formula	symmetry	case	theory	remark	result
Ni$_{2}$CuIn$_{2}$	P3m1, #156	at the lattice parameters of Ni$_{2}$AgIn$_{2}$	r2SCAN meta-GGA	-	density of states within about 0.2 eV of the Fermi energy 0.594 states/eV per atom
Ba$_{2}$PrRuO$_{6}$	P4/mmm, #123	+4.5% strain applied along the [100] axis	HLE17	doubtful	density of states within about 0.2 eV of the Fermi energy 0.337 states/eV per atom; degree of spin polarisation around E$_{F}$ 28.39 %